Simulation summary

formula, symmetry, case, theory, remark, result
Ba2NiSn6, P-3m1, -, DFT (r2SCAN), -, "bare plasma frequency ω_pl 3.39 eV; rms band velocity at the Fermi level 5.84 ×10⁵ m/s; figure of merit ρ_0λ 27.3 ×10⁻¹⁶ Ω m²; smallest principal plasma frequency 3.29 eV; ω_p,max 3.58 eV; ρλ product along the best axis 25.7 ×10⁻¹⁶ Ω m²"
Ta7In, Fm-3m, -, WC, "doubtful: the average over energy may be far from the value at the Fermi level itself, and can even change the other way", density of states within about 0.2 eV of the Fermi energy 1.184 states/eV per atom
C8H8BrClO, P21/c, -, r2SCAN+rVV10, -, V/N 11.1 A^3/atom
SrLaGa4 (10-12) surface, P6/mmm, "Ga-terminated, with Ga and SrLa beneath", DFT (r2SCAN), -, vertical relaxation of surface gallium (negative towards the centre of the slab) -0.24 Å
Ca3In2As4, Pnnm, p-type carriers, r2SCAN + SOC, "The undoped crystal's own electrons and holes change the coefficient by 10 μV/K or more up to 10¹⁸ per cm³ at 900 K, and the second set's often at heavier doping and lower temperature too. Those values hang on the gap, and on giving electrons and holes the same relaxation time. r2SCAN usually makes a gap too narrow. HSE06 gives these bands a gap of 0.82 eV", peak relaxation-time-normalized power factor at 300 K 2.8 ×10¹⁰ W/(m K² s); peak relaxation-time-normalized power factor at 600 K 9.2 ×10¹⁰ W/(m K² s); peak relaxation-time-normalized power factor at 900 K 18 ×10¹⁰ W/(m K² s)
YInAl2, P4/mmm, -, DFT-PBEsol, -, density of states within about 0.4 eV of the Fermi energy 0.364 states/eV per atom; Hill-averaged shear modulus G_H 49.97 GPa; VRH-averaged elastic modulus E 122.3 GPa; elastic stiffness constant C11 136.7 GPa; elastic stiffness constant C12 47.65 GPa; elastic stiffness constant C13 38.85 GPa
La2Ti2O7, P21, "La vacancy, site 2a at 0.23 0.59 0.4", r2SCAN with HSE06 band edges, further charges may be stable, (1−/3−) level relative to the valence band maximum 1.18 eV; (1−/3−) level's depth below the conduction band minimum 3.30 eV
Cu2WSe4, P-42m, holes, r2SCAN + SOC, "The undoped crystal's own electrons and holes change the coefficient by 10 μV/K or more up to 10¹⁸ per cm³ at 900 K, and the second set's often at heavier doping and lower temperature too. Those values hang on the gap, and on giving electrons and holes the same relaxation time. r2SCAN usually makes a gap too narrow. HSE06 gives these bands a gap of 1.59 eV", peak relaxation-time-normalized power factor at 300 K 15 ×10¹⁰ W/(m K² s); peak relaxation-time-normalized power factor at 600 K 39 ×10¹⁰ W/(m K² s); peak relaxation-time-normalized power factor at 900 K 56 ×10¹⁰ W/(m K² s)
K3Gd(BO3)2, Pnma, -, "r2SCAN+U ΔSCF, scaled to measurement", -, "estimated E_abs (Ce³⁺, lowest 4f→5d) 3.65 eV"
CuPd2Al4, Cmmm, -, rev-vdW-DF2, -, ΔH_f -0.56 eV atom⁻¹
Cs2AuAs, Cmcm, -, DFT (r2SCAN), -, electron band mass 0.42 mₑ
Ag2Zn2TeO6, C2/m, -, r2SCAN shifted to the HSE06 gap, -, "calculated onset energy in excess of the band gap E_g 1.29 eV; direct-transition absorption onset at α = 10 × 10⁴ cm⁻¹ 4.72 eV; direct absorption coefficient at 589 nm 0.00 per μm; ideal solar cell efficiency η (thickness L = 0.5 μm, direct absorption) 1.9 %"